* GeSeS (space group P21/c, monoclinic), N replacing Se (NSe): HSE06 (-1/0) level relative to the valence band maximum 1.17 eV, (-1/0) level's depth below the conduction band minimum 1.44 eV
* Sc4SeS5 (space group C2/m, monoclinic), F replacing Se (FSe): r²SCAN with HSE06 band edges (0/+1) level relative to the valence band maximum 0.97 eV, (0/+1) level's depth below the conduction band minimum 0.02 eV